[PBE] orthorhombic YGaScInN4 (Pmm2): cell volume V (8 atoms) = 98.45 Å³
[r²SCAN] monoclinic Ba3RuO6 (P21/c): cell volume V = 333.8 Å³, number of atoms in the cell = 20
[r²SCAN] tetragonal ZrAgSn (I4/mmm): cell volume V = 253.9 Å³, number of formula units Z = 4, volume per atom = 21.15 Å³
[PBEsol] Nb6IrAl (Pm-3): cell volume V = 134.4 Å³, number of atoms in the cell = 8
[r²SCAN] double perovskite barium manganese tungstate (Fm-3m): cell volume V = 552.4 Å³, number of formula units Z = 4, volume per atom = 13.81 Å³
[MS-B86bl] cubic Mg3Ca (Fm-3m): cell volume V = 434.2 Å³, number of formula units Z = 4
[PBEsol] cubic HfPt7 (Fm-3m): cell volume V (32 atoms) = 493.1 Å³, volume per atom = 15.41 Å³
[vdW-DF-cx] rhombohedral rubidium hexachlorozirconate (Rb2ZrCl6) (R-3): cell volume V (hexagonal axes, Z = 3) = 744.8 Å³, volume per atom = 27.58 Å³
[r2SCAN+U] tetragonal CaCu2O2 (I41/amd): cell volume V (20 atoms) = 259.2 Å³, volume per atom = 12.96 Å³
[PBEsol] tetragonal MgTi2Zr (P4mm): cell volume V (Z = 1) = 77.40 Å³
[HSE06] Mg2Sc2RhAg3 (I4/mmm): cell volume V (Z = 4) = 586.7 Å³
[r²SCAN] orthorhombic lithium orthozirconate (Li4ZrO4) (Cmcm): cell volume V (36 atoms) = 380.5 Å³
[PBEsol] In4GaAlP2As4 (P1): cell volume V = 302.8 Å³, number of formula units Z = 1, volume per atom = 25.23 Å³
[PBEsol] hexagonal iron palladium (FePd) (P63/mmc): cell volume V (4 atoms) = 53.29 Å³
[HSE06] BaZnH(BO3) (P-6): cell volume V = 93.03 Å³, number of atoms in the cell = 7, volume per atom = 13.29 Å³
[r²SCAN] orthorhombic Cu3SF8 (C222): cell volume V (Z = 2) = 325.8 Å³, volume per atom = 13.58 Å³
[r²SCAN] tetragonal ThCo4Ni4BeSi4 (I4/mcm): cell volume V = 665.8 Å³, number of atoms in the cell = 56
[EAM (force field)] tetragonal TiPdNiAu (I-4m2): cell volume V = 123.1 Å³, number of formula units Z = 2
[PBEsol] Pt12Pd2Au (C2/m): cell volume V (30 atoms) = 451.5 Å³
[rev-vdW-DF2] trigonal BaB2O3F2 (P31m): cell volume V = 86.84 Å³, number of atoms in the cell = 8
[PBEsol] monoclinic indium pyrosilicate (In2Si2O7) (C2/m): cell volume V = 263.5 Å³, number of atoms in the cell = 22
[r²SCAN] triclinic Na2Os4O7(SeO3)4 (P-1): cell volume V = 381.6 Å³, number of atoms in the cell = 29
[r²SCAN] rhombohedral Pd3C (R-3c): cell volume V (hexagonal axes) = 315.8 Å³, number of atoms in the cell = 24, volume per atom = 13.16 Å³
[PBEsol] gray tin (elemental tin): cell volume V = 280.3 Å³, number of atoms in the cell = 8, volume per atom = 35.04 Å³
[HISS] triclinic Ag2Hg2Sc2TeS5 (P1): cell volume V = 312.5 Å³, number of atoms in the cell = 12
[r²SCAN] Ca3Ga2TiO8 (Pc): cell volume V = 331.0 Å³, number of atoms in the cell = 28
[MACE-MPA-0 (machine-learned potential)] K2MgF4 (I4/mmm): cell volume V = 219.2 Å³, number of atoms in the cell = 14
[PBEsol] trigonal YAl2Ge2 (P-3m1): cell volume V = 101.6 Å³, number of formula units Z = 1
[r2SCAN+rVV10] tetragonal In2SbAs (P-4m2): cell volume V (4 atoms) = 125.3 Å³
[PBEsol] rhombohedral BaIn2O4 (R-3m): cell volume V (hexagonal axes) = 358.2 Å³, number of atoms in the cell = 21, volume per atom = 17.06 Å³
[r²SCAN] Hf2Re3Co (R-3m): cell volume V (hexagonal axes, 18 atoms) = 293.8 Å³
[r²SCAN] U2Co3Al (P63/mmc): cell volume V = 175.0 Å³, number of atoms in the cell = 12